Calculated properties

- cesium technetium nitride Cs5Tc2N6 (C2/c, monoclinic): r²SCAN+rVV10 unit cell volume 1319 Å³, number of atoms in the cell 52, volume per atom 25.36 Å³
- Cu2SnSiO6 (R3, rhombohedral): MACE-MPA-0 (machine-learned potential) unit-cell volume (hexagonal axes) 326.4 Å³, number of formula units Z 3
- CaLaLiIn intermetallic (P-43m, cubic): DFT (PBEsol) volume of the unit cell (Z = 4) 455.2 Å³
- Hf2Pt2S2Te5Se (Cm, monoclinic): DFT (PBEsol) unit cell volume (24 atoms) 578.5 Å³
- rubidium vanadium bromide RbVBr6 (C2/m, monoclinic): HSE06 hybrid DFT unit cell volume (16 atoms) 593.6 Å³
- yttrium lutetium aluminum oxide Y2LuAlO6 (R-3, rhombohedral): SevenNet-l3i5+D3(BJ) (machine-learned potential) cell volume V (hexagonal axes) 361.6 Å³, number of formula units Z 3
- scandium zirconium telluride ScZrTe4 (P2/m, monoclinic): r²SCAN+rVV10 cell volume V 183.3 Å³, number of formula units Z 1, volume per atom 30.55 Å³
- hcp Y (P63/mmc): r2SCAN meta-GGA cell volume V (2 atoms) 67.07 Å³
- zirconium ruthenium nitride Zr2RuN (P6_3/mmc, hexagonal): AM05 unit cell volume 117.9 Å³, number of atoms in the cell 8
- ZrOTe (P4/nmm, tetragonal): HSE06 hybrid DFT conventional cell volume (Z = 2) 126.0 Å³, volume per atom 21.00 Å³
- Ta7Mo intermetallic (P4/mmm, tetragonal): optPBE-vdW volume of the conventional unit cell (8 atoms) 144.0 Å³
- barium indium silicide Ba2In3Si (Amm2, orthorhombic): r2SCAN meta-GGA volume of the unit cell (Z = 2) 402.8 Å³
- Bi4SnGe3O14 (R-3m, rhombohedral): SevenNet-l3i5+D3(BJ) (machine-learned potential) cell volume (hexagonal axes) 828.6 Å³, number of formula units Z 3, volume per atom 12.56 Å³
- Ca4Po3Te (Pm-3m, cubic): GAM unit cell volume (Z = 1) 294.2 Å³
- Cu2P2O7 (P-1, triclinic): r²SCAN+rVV10 volume of the unit cell 245.5 Å³, number of atoms in the cell 22
- rock-salt HfB: SevenNet-l3i5 (machine-learned potential) unit cell volume 113.2 Å³, number of formula units Z 4, volume per atom 14.15 Å³